First-principles data

With HISS, we obtain for CaMn2Bi2 (P-3m1) (remark: not the ground state) a magnetic moment of 10.0 μB per formula unit.
Calculations on åkermanite (Ca2MgSi2O7) with r2SCAN meta-GGA yield a magnetic moment per formula unit of 0.00 μB.